Calculated properties

Calculations on tetragonal Y2HfN2Se2 [I4_1/acd] with r2SCAN yield a conventional cell volume (56 atoms) of 1047 Å³.

Calculations on cubic GaP with r2SCAN+D3(BJ) yield a conventional cell volume of 162.4 Å³ and a number of formula units Z of 4.

Calculations on hexagonal La3Ag2NiSn3 [P-62m] with SevenNet-l3i5 (machine-learned potential) yield a conventional cell volume of 229.2 Å³ and a number of atoms in the cell of 9.

Calculations on Pd3AuH [Pm-3m] with PBE yield a conventional cell volume of 66.25 Å³ and a number of atoms in the cell of 5.

Calculations on Ti8C3N4 [C2/m] with r2SCAN yield a conventional cell volume (Z = 2) of 310.8 Å³.

Calculations on Ir4Sb4TeS3 [R3] with PBEsol yield a conventional cell volume (hexagonal axes) of 692.3 Å³ and a number of formula units Z of 3.

With r2SCAN+rVV10, we obtain for monoclinic Sr3Ac2UP6 [C2/m] a conventional cell volume of 679.7 Å³ and a number of formula units Z of 2.

Calculations on Ga2Al [P4/mmm] with SOGGA yield a conventional cell volume (Z = 1) of 52.16 Å³.

Calculations on hexagonal GeSi3 [P-6m2] with PBEsol yield a conventional cell volume (8 atoms) of 164.7 Å³ and a volume per atom of 20.59 Å³.

With PBEsol, we obtain for GdScO3 [P3m1] a conventional cell volume (Z = 1) of 62.21 Å³ and a volume per atom of 12.44 Å³.

Calculations on Zr3N2 [R-3m] with PET-MAD-S 1.6 (machine-learned potential) yield a conventional cell volume (hexagonal axes) of 225.1 Å³ and a number of atoms in the cell of 15.

Calculations on trigonal NaBaYBr6 [P-31c] with r2SCAN+rVV10 yield a conventional cell volume (Z = 2) of 636.5 Å³.